Computed values

Crystal	Symmetry	Functional	Mean interband ε2 from 800 to 2500 nm
Ti$_3$Mn$_2$Rh	P4/mmm	r2SCAN	39
Ta3WMn2	P4/mmm	r2SCAN	30
HfIrPd$_2$	P4/mmm	r2SCAN	21
Nb$_2$V$_4$Si$_3$C$_3$	C2/c	r2SCAN	42